Compound & Space group & Theory & Remark & Result \\
\hline
Hg$_6$S$_5$Se & P31m & r2SCAN meta-GGA & doubtful: two programs disagree under PBEsol & cell volume (12 atoms) 319.4 Å³ \\
Cs$_9$Fe$_2$O$_8$ & C2/c & r²SCAN+U & - & cell volume (Z = 4) 1940 Å³; volume per atom 25.52 Å³ \\
Ag$_2$Au & Immm & PET-OMAD-S (machine-learned potential) & - & cell volume (6 atoms) 100.2 Å³ \\
InTe$_2$Tl$_3$ & Cm & PET-OMAD-S (machine-learned potential) & - & cell volume (24 atoms) 794.5 Å³ \\
AgCoO$_4$P & P$\bar{1}$ & r²SCAN+U+rVV10 & - & cell volume 320.9 Å³; number of formula units Z 4 \\
Al6AsN5 & P31m & DFT-LDA & - & cell volume (12 atoms) 140.2 Å³; volume per atom 11.68 Å³ \\
Se$_2$TbTl & R$\bar{3}$m & r2SCAN meta-GGA & - & cell volume (hexagonal axes) 352.6 Å³; number of atoms in the cell 12 \\
KNb$_2$O$_6$Rb & I4mm & r2SCAN meta-GGA & - & cell volume (20 atoms) 267.5 Å³ \\
Ru2GeSi & Pmn21 & GGA-PBEsol & - & cell volume 111.2 Å³; number of formula units Z 2 \\
PdRuSi & F$\bar{4}$3m & SOGGA & - & cell volume (12 atoms) 174.0 Å³ \\
Fe3In & Pm-3m & r2SCAN meta-GGA & - & cell volume (4 atoms) 55.60 Å³ \\
F$_7$HO$_2$V$_4$ & P1 & PET-OMat-S (machine-learned potential) & - & cell volume (14 atoms) 173.3 Å³; volume per atom 12.38 Å³ \\